Calculated properties

C7H6ClNO3S (space group P2_1/c) by r²SCAN+rVV10 -> splitting of the top two valence bands 0.00 eV
Ta2Sn (space group I4/mmm), Ti substituting for Ta, 1 in 18 by r²SCAN -> a-axis length 3.543 Å, c lattice constant 9.044 Å, average of the 14 shortest interatomic distances from the doping site 3.108 Å, change in average atomic volume -0.222 %
intermetallic Sr2AlSn (space group P2_1/m), Mössbauer hyperfine parameters of 119Sn by r²SCAN -> Sn Mössbauer isomer shift with respect to CaSnO3 or SnO2 1.87 mm/s, Mössbauer quadrupole splitting of tin -0.22 mm/s, V_zz at the Sn nucleus 2.43 ×10²¹ V/m², electric field gradient asymmetry η at the tin nucleus 0.65
potassium dititanate (space group C2/m) by HSE06 -> calculated E_gap 5.2 eV
silver indium gallium oxide Ag2InGaO4 (space group P312) by mBJ -> average electron effective mass 0.40 m_0
thallium molybdenum oxide TlMo3O8 (space group C2/m) by r²SCAN+U -> distance to the convex hull 12 meV atom⁻¹, ρ_calc 4.69 g/cm3, energy of formation including the spin-orbit interaction -1.857 eV/atom
barium manganese cobalt phosphide BaMnCoP2 (space group I-4m2) by PBEsol -> single-crystal elastic constant C33 118.5 GPa, single-crystal elastic constant C44 57.85 GPa, Poisson's ratio (Voigt–Reuss–Hill average) 0.241, polycrystalline P-wave velocity 5.452 km/s, shear sound speed (polycrystalline) 3.186 km/s, elastic Debye temperature θ_D 406.3 K
KNaCaSn (space group F-43m) by PBEsol -> lowest optical phonon frequency at Γ (imaginary shown as negative) 95.18 1/cm, average κ_L at 300 K 1.284 W/mK, isotropic average of the lattice thermal conductivity tensor at 300 K in the absence of isotopic disorder 1.290 W/mK
La2AgAu3Sn4 (space group P-4m2) by r²SCAN -> La 5d orbital occupancy per atom 2.1, centroid of the occupied La 5d PDOS (E_F = 0) -2.32 eV, La 4f orbital occupancy per atom 0.2, centroid of the occupied La 4f PDOS (E_F = 0) -1.51 eV, Ag 4d orbital occupancy per atom 9.8, centroid of the occupied Ag 4d PDOS (E_F = 0) -5.22 eV
europium manganese oxide Eu5Mn2O12 (space group C2/m) by r²SCAN -> NN Mn–O separation 1.88 Å, NN Eu–O separation 2.31 Å
intermetallic Ba2MgZn2 (space group C2/c) by r²SCAN -> C46 -2.0 GPa
P-3m1 CaO2H2(0001)/P6_3/mmc MoTe2(0001) by r²SCAN+rVV10 -> work of separation W_sep 0.280 J m-2, d_min (film–substrate) 3.06 Å, interface dipole barrier -0.521 eV
SrEuBr4 (space group P2/m) by r²SCAN+U -> site-averaged Eu spin moment (incl. induced contributions) 6.97 μB
Ti4InAl (space group C2/m) by r²SCAN -> (ρλ)_max (worst transport axis) 38.3 ×10⁻¹⁶ Ω m²
La5PtSe4 (space group I4/mmm) by r²SCAN+rVV10 -> volume-normalized absorption cross section of a small nanosphere in water (400–700 nm) 22 μm²/μm³, volume-normalized absorption cross section of a small nanosphere in water (700–1350 nm) 17 μm²/μm³
barium gallium tin selenide Ba2GaSnSe5 (space group Cmc2_1) by r²SCAN+rVV10 -> density of states at the Fermi level with spin-orbit coupling 0.30 per eV per atom